First-principles data

| Formula | Symmetry | Functional | Result |
|---|---|---|---|
| C$_{22}$H$_{24}$O$_{16}$Sm$_{2}$ | P$\bar{1}$ | r2SCAN+rVV10 | cell volume V 622.1 Å³; number of formula units Z 1 |
| hexagonal FeSe | P6$_{3}$/mmc | DFT-r2SCAN | volume of the conventional unit cell (4 atoms) 70.72 Å³ |
| MgHfZrPd | P4mm | DFT-r2SCAN | volume of the unit cell 79.41 Å³; number of formula units Z 1; volume per atom 19.85 Å³ |
| InGaV$_{2}$O$_{8}$ | C2/m | SCAN+rVV10 | unit cell volume (24 atoms) 296.0 Å³; volume per atom 12.33 Å³ |
| RbKCaBr$_{4}$ | Imma | DFT-r2SCAN | unit-cell volume 1151 Å³; number of atoms in the cell 28; volume per atom 41.10 Å³ |
| Ti$_{3}$Co | Immm | PET-OMat-S (machine-learned potential) | cell volume V 119.5 Å³; number of atoms in the cell 8 |
| β-ZrNCl | - | r2SCAN+D4 | unit-cell volume (hexagonal axes, 18 atoms) 315.2 Å³ |
| NaLiO | P4/nmm | DFT-r2SCAN | volume of the conventional unit cell 59.46 Å³; number of atoms in the cell 6; volume per atom 9.910 Å³ |
| Mn$_{2}$Fe$_{4}$Al$_{3}$Sn$_{3}$ | Imm2 | MACE-MPA-0 (machine-learned potential) | cell volume V 404.4 Å³; number of atoms in the cell 24 |
| Sc$_{4}$As$_{2}$SbSe | P2/m | DFT-r2SCAN | cell volume V (Z = 1) 174.3 Å³ |
| orthorhombic Ti$_{3}$Sn | - | DFT-HSE06 | volume of the conventional unit cell (Z = 4) 281.6 Å³ |
| B$_{6}$P$_{2}$AsSb$_{3}$ | P3m1 | DFT-HSE06 | cell volume (12 atoms) 180.1 Å³ |
| Zr$_{8}$O$_{3}$N$_{2}$ | C2/m | DFT-r2SCAN | unit cell volume 386.1 Å³; number of atoms in the cell 26; volume per atom 14.85 Å³ |
| Al$_{6}$N$_{4}$AsP | Cm | B3PW91 | unit cell volume (Z = 2) 316.9 Å³; volume per atom 13.21 Å³ |
| SrAuZn | C2/m | DFT-r2SCAN | volume of the unit cell 286.9 Å³; number of atoms in the cell 12; volume per atom 23.91 Å³ |
| CsSnSb | P6$_{3}$mc | optPBE-vdW | conventional cell volume 258.1 Å³; number of atoms in the cell 6 |
| CoRhSb2 | Pmma | DFT-r2SCAN | unit-cell volume 144.8 Å³; number of formula units Z 2 |
| K$_{2}$NaAuF$_{6}$ | Fm$\bar{3}$m | DFT-r2SCAN | unit cell volume 630.2 Å³; number of atoms in the cell 40 |
| HfWN$_{2}$ | P$\bar{6}$m2 | DFT-r2SCAN | unit-cell volume 50.20 Å³; number of formula units Z 1 |
| Nb$_{3}$Ru | Immm | optB88-vdW | unit cell volume 136.7 Å³; number of atoms in the cell 8 |
| Ta4Mo | P-1 | DFT-HSE06 | unit cell volume (Z = 1) 87.85 Å³ |
| TlBr | F$\bar{4}$3m | CHGNet 0.3.0 (machine-learned potential) | cell volume (Z = 4) 428.6 Å³ |
| CuMg$_{2}$InSe$_{4}$ | I$\bar{4}$2m | r2SCAN+rVV10 | volume of the conventional unit cell (Z = 2) 401.9 Å³; volume per atom 25.12 Å³ |
| YP | Fm-3m | DFT (LDA) | volume of the unit cell 171.9 Å³; number of formula units Z 4 |